Calculated properties

[r²SCAN] ZrCo amorphous alloy (atomic ratio Zr:Co = 65:35) (remark: a learned potential made the glass): harmonic phonon specific heat at 500 K = 0.307 kJ/(kg K), harmonic phonon specific heat at 600 K = 0.309 kJ/(kg K)
[r²SCAN+rVV10] SrZnCl4 (#88): mh (∥ ab) = 2.4 m0, mh* (∥ c) = 18 m0
[r²SCAN with HSE06 band edges] MnP4 (Cc), O on P's site, site 4a at 0.2 0.25 0.44: (0/-) acceptor level above the valence band = 1.31 eV, (0/-) acceptor level below the conduction band = 0.41 eV
[r²SCAN+rVV10] XeNO3F (#14): C46 = -0.3 GPa
[r²SCAN] Rb2Li5B7O14 (#40): static dielectric constant ε0 = 6.0
[r²SCAN+rVV10] P6_3/mmc Ti3Al(0001) on a P6_3/mmc Ta4AlC3(0001) substrate: interfacial work of separation = 4.71 J/m², minimum interfacial distance = 2.70 Å, contact potential difference = -0.534 eV
[DD-RSH-CAM] CaIn2O4 (#227), -1.2% (001) biaxial strain: theoretical minimum vertical band gap = 4.995 eV; vs observed: unstrained CaIn2O4 (Pnma): band gap 3.2 eV (powder, approximate, RuO2-loaded photocatalyst)
[r²SCAN+rVV10] R3m NiS(11-20) on an I4/mmm Rb2CaH4(001) substrate (remark: this method failed a lab check: work of separation): interfacial work of separation = 0.52 J/m²
[HSE] CuSnBi (F-43m): GH = 13.45 GPa, modulus of elasticity (Hill average) = 37.67 GPa, C11 = 107.0 GPa, C12 = 41.21 GPa, C44 = 6.65 GPa, Voigt-Reuss-Hill Poisson ratio ν_VRH = 0.401
[r²SCAN shifted to the HSE06 gap] Sr6Sb2O11 (#1): static refractive index n(0) = 1.82, high-frequency dielectric constant ε∞ = 3.31, refractive index at 589 nm = 1.85, birefringence Δn at long wavelengths = 0.015, birefringence Δn at 589 nm = 0.016, Abbe number = 42
[r²SCAN with the coupling to phonons] Y2NbC2 (#164), spin-orbit: if heavy: γ (r2SCAN, with SOC correction if any) = 9.93 mJ/(mol K²)
[TPSS] Sc2BiSe (Pmmn): theoretical bandgap = 0.00 eV